Computed values

When Ti₂Mg₃O₇ (Cmc2₁, orthorhombic) (300 K) is calculated with r2SCAN meta-GGA, the cubic forces at classical thermal displacements percent of harmonic is 14, the four phonon percent of heat carrying phonons scattering is 11 and the tunnelling percent of conductivity is 28.
When Hf₂C (R3̄m, rhombohedral) is calculated with r2SCAN meta-GGA, the mean Bader basin volume (Hf) is 17.3 Å³ and the mean Bader basin volume (C) is 14.4 Å³.
When SnRhMg (P6̄2m, hexagonal) is calculated with r2SCAN meta-GGA, the volume is 18.0 Å³/atom.
When Ga₁₂PdLa₂ (P4/nbm, tetragonal) is calculated with r2SCAN meta-GGA, the theoretical band gap is 0.00 eV.
When Co₂NiAgF₈ (Cmmm, orthorhombic) is calculated with r2SCAN+U (remark: elastically unstable), the elastic constant (C44) is 25.3 GPa, the elastic constant (C55) is -10.7 GPa and the elastic constant (C66) is 11.7 GPa.
We ran r2SCAN+rVV10 on C₄H₁₀Br₂CuN₁₀ (P1̄, triclinic) (at a pressure of 8 GPa) (remark: doubtful) and found that its mean electron effective mass is 4.78 m_e.
We ran r2SCAN+rVV10 on C₁₁H₁₄ClNO₂ (P2₁, monoclinic) and found that its electron density of states mass is 7.6 m_e, its effective density of conduction states at 300 K is 5.2e+20 per cm³, its distance to the next conduction band is 0.00 eV, its hole mass is 5.2 m_e, its hole density of states mass is 9.8 m_e and its effective density of valence states at 300 K is 7.7e+20 per cm³.
When Nb₂BaTl₂O₇ (C2/m, monoclinic) is calculated with r2SCAN+rVV10, the mean Bader charge (Tl) is 0.76 e, the mean Bader charge (Ba) is 1.58 e, the mean Bader charge (Nb) is 2.82 e and the mean Bader charge (O) is -1.25 e.